compound & symmetry & functional & result \\
\hline
Nb2Te6I & P2_1/c, No. 14 & r2SCAN+rVV10 & unit cell volume (Z = 4) 1124 Å³ \\
AlGa5As6 & Cm & GFN1-xTB (tight binding) & unit cell volume 567.9 Å³; number of atoms in the cell 24 \\
Li2HgSiSe4 & Pmn2_1, No. 31 & r2SCAN+rVV10 & unit cell volume (16 atoms) 379.8 Å³ \\
Sr2NbRuO6 & C2/m, No. 12 & DFT-PBE & unit cell volume 259.6 Å³; number of atoms in the cell 20 \\